Simulation summary

## Sc₂AlN₃ (P3̄m1, trigonal)
r²SCAN+rVV10 results
remark: doubtful: it includes the strain energy of another functional's geometry
formation energy: -2.0 eV per atom

## SrVOSe₂ (C2/m, monoclinic)
r2SCAN meta-GGA results
formation energy: -1.9 eV per atom

## Mg₂TaPt₃ (P4/mmm, tetragonal)
r2SCAN meta-GGA results
formation energy: -0.8 eV per atom

## LuMo6S8 (R-3)
r2SCAN meta-GGA results
formation energy: -1.0 eV per atom